Computed values

With DFT-PBEsol, we obtain for LiCu₃O₂ [P2, no. 3] a unit-cell volume of 148.0 Å³ and a number of formula units Z of 2.
Calculations on PtNiGeSi [P2₁, no. 4] with DFT-PBE yield a unit cell volume (8 atoms) of 115.4 Å³.